Computed values

When CoAg6Cu5 in Immm (on the lattice of CoPt6Cu5) is calculated with r2SCAN, the density of states within about 0.4 eV of the Fermi level is 0.286 states/eV per atom, the spin polarisation near the Fermi level is -10.90 % and the largest spin moment on one atom is 1.958 μB. We ran r2SCAN on MnFe$_{3}$Al$_{6}$ in Amm2, orthorhombic (remark: doubtful) and found that its density of states within about 0.4 eV of the Fermi level is 0.430 states/eV per atom, its spin polarisation near the Fermi level is -21.35 % and its largest spin moment on one atom is 3.170 μB. We ran LDA on a Sn dopant on a Ge site (SnGe) in iron digermanide (FeGe$_{2}$) in I4/mcm, tetragonal (site fraction 1/16) and found that its density of states within about 0.4 eV of the Fermi level is 0.555 states/eV per atom, its spin polarisation near the Fermi level is -20.16 %, its net spin moment of the cell is 11.19 μB and its largest spin moment on one atom is 1.646 μB. We ran r2SCAN on Lu$_{2}$Fe$_{17}$ in R$\bar{3}$m, rhombohedral and found that its density of states within about 0.4 eV of the Fermi level is 0.575 states/eV per atom, its spin polarisation near the Fermi level is -36.74 % and its largest spin moment on one atom is 2.707 μB. When HfTiMo$_{2}$Si$_{8}$ in P2, monoclinic is calculated with r2SCAN, the density of states within about 0.4 eV of the Fermi level is 0.316 states/eV per atom. When B2 IrAl in Pm-3m is calculated with LDA (remark: doubtful), the density of states within about 0.4 eV of the Fermi level is 0.379 states/eV per atom. We ran LDA on In$_{2}$GeSTe$_{2}$ in I4mm, tetragonal and found that its density of states within about 0.4 eV of the Fermi level is 0.402 states/eV per atom. We ran r2SCAN on tetragonal manganese mononitride and found that its density of states within about 0.4 eV of the Fermi level is 0.300 states/eV per atom and its largest spin moment on one atom is 3.448 μB. When MnN (θ, tetragonally distorted rocksalt, I4/mmm) is measured, the ordered moment is 3.3 μB (for Mn, 298 K, neutron powder diffraction). When V$_{2}$Co$_{3}$NiSi$_{6}$ in R3m, rhombohedral is calculated with LDA, the density of states within about 0.4 eV of the Fermi level is 0.439 states/eV per atom. We ran rSCAN on TiNbCN in P4mm, tetragonal and found that its density of states within about 0.4 eV of the Fermi level is 0.410 states/eV per atom. We ran MS-PBEl on rhombohedral ordered AgInSe$_{0.5}$S$_{0.5}$Te in R3m (superlattice, 2/2 stacking) and found that its density of states within about 0.4 eV of the Fermi level is 0.285 states/eV per atom. When HfZr2Ru4Ge2Si2 in Immm is calculated with r2SCAN+D3(BJ), the density of states within about 0.4 eV of the Fermi level is 0.563 states/eV per atom. We ran sX-LDA on Sr$_{6}$Ag$_{3}$AlSn$_{2}$ in C2, monoclinic (+2% axial strain in the [001] direction) and found that its density of states within about 0.4 eV of the Fermi level is 0.690 states/eV per atom. We ran r2SCAN on NbNi in Pmma, orthorhombic and found that its density of states within about 0.4 eV of the Fermi level is 0.947 states/eV per atom. When zirconium dodecaboride (ZrB$_{12}$) in Fm$\bar{3}$m, cubic is calculated with MVS, the density of states within about 0.4 eV of the Fermi level is 0.092 states/eV per atom. When a Zn dopant on a Ru site (ZnRu) in WC-type ruthenium monoboride (doped with 25% zinc) is calculated with BEEF-vdW, the density of states within about 0.4 eV of the Fermi level is 0.288 states/eV per atom.